DFT results

At the r2SCAN level, CoUBN in P4/nmm shows a unit-cell volume of 90.16 Å³ and a number of atoms in the cell of 8.

At the r2SCAN level, Ge2CSi5 in I-4 shows a volume of the unit cell of 281.9 Å³ and a number of atoms in the cell of 16.

At the r2SCAN+rVV10 level, PbSrP2Se6 in Pc shows a cell volume V (Z = 2) of 527.2 Å³.

According to r2SCAN+D3(BJ)-ATM+SOC, AgAu3 in Cmmm has a conventional cell volume of 137.0 Å³ and a number of atoms in the cell of 8.